Simulation summary

compound & symmetry & case & functional & remark & result \\
\hline
ordered Ba₀.₅Sr₀.₅GaF₅ & Imm2 & - & PBEsol & doubtful & m_h* (harmonic average over directions) 2.370 m_0 \\
α-quartz germania & - & interstitial Al diffusion, 3+ charge state & r2SCAN & this method missed its lab check & energy barrier to migration along [0 0 1] 0.40 eV \\
CdF₆Th & Fm-3m & - & r2SCAN & - & V/N 22.1 Å3/atom \\
Y4GaTeSe2 & P2/m & - & r2SCAN & - & unit cell dimension a 7.250 Å; lattice constant b 4.131 Å; lattice parameter c 7.347 Å \\
AlBa₂N₃Ni & Pbca & - & r2SCAN & - & maximum atomic magnetic moment μ_max 1.05 Bohr magnetons; saturation magnetic polarisation J_s 0.00 T; energetic preference for ferromagnetism over the lowest-lying alternative ordering -31 meV per magnetic atom \\
BaSr3Ge2 & Pmc21 & holes & HSE06 + SOC & - & (PF/τ)_max (300 K) 4.6 ×10¹⁰ W/(m K² s) \\
YMg(100) on BaO(100), coincidence cell 2 & - & - & r2SCAN+rVV10 & this method failed a lab check: work of separation & work of separation W_sep 1.03 J m-2 \\
AsCoMn & P-62m & - & r2SCAN & - & d ln μ/d ln V of the magnetic moment μ 0.93; hydrostatic bulk modulus 132 GPa \\